Computed values

PBEsol predicts that MoNi$_2$Pt in Pmm2, no. 25 has an energy relative to the I-4m2 structure of 57.89 meV/atom, a Poisson's ratio (Hill average) of 0.310, a longitudinal speed of sound in a polycrystal of 5.623 km/s, a transverse speed of sound in a polycrystal of 2.953 km/s and an elastic Debye temperature of 420.6 K.